Simulation summary

Compound, Space group, Functional, Result
Nb6CoRu, Pm-3, r2SCAN meta-GGA, logarithmic volume derivative of the magnetic moment 1.96; bulk modulus 202 GPa
Mo2WAl, Fm-3m, EAM (force field), lowest zone-centre optic mode frequency (negative when imaginary) 161.7 cm⁻¹
Mg₅ScY₄, P4/mmm, r2SCAN meta-GGA, "plasma frequency 3.11 eV; r.m.s. Fermi speed 3.27 ×10⁵ m/s; λ × ρ0 18.9 ×10⁻¹⁶ Ω m²; ωp,min 2.83 eV; maximum plasma energy ħω_p 3.24 eV; ρλ product along the best axis 17.0 ×10⁻¹⁶ Ω m²"
AuLiS, Fddd, r2SCAN meta-GGA, Li RMS displacement per axis at 0 K 0.102 Å; Au RMS displacement per axis at 0 K 0.042 Å; S RMS displacement per axis at 0 K 0.056 Å
Ga₃Ta₂Zr₄C₃, C2/c, r2SCAN meta-GGA, "plasma frequency 2.67 eV; r.m.s. Fermi speed 3.82 ×10⁵ m/s; λ × ρ0 29.0 ×10⁻¹⁶ Ω m²; ωp,min 2.08 eV; maximum plasma energy ħω_p 2.95 eV; ρλ product along the best axis 25.9 ×10⁻¹⁶ Ω m²"
Pd₄LaGe₂, P4₂/mnm, DFT (PBEsol), atomic volume 17.2 Å³ per atom
WNiLaNaO₆, P2₁/m, r2SCAN+U, TN 21 K; mean-field estimate of the ordering temperature 26 K; Curie-Weiss temperature θCW -23 K; bandwidth of spin-wave excitations 7.2 meV; fastest spin-wave speed 4.6 km/s; lowest magnon propagation speed 3.4 km/s
Rb₃Nb₃O₁₂B₂, P31m, r2SCAN meta-GGA, modulus of the niobium nuclear quadrupole coupling e²Qq/h 15.5 MHz; position of the highest-frequency peak in the niobium NQR spectrum 2.46 MHz; main component Vzz of the EFG tensor at B 2.39 ×10²¹ V/m²; η of the EFG at B 0.00; modulus of the boron nuclear quadrupole coupling e²Qq/h 2.35 MHz; position of the highest-frequency peak in the boron NQR spectrum 1.17 MHz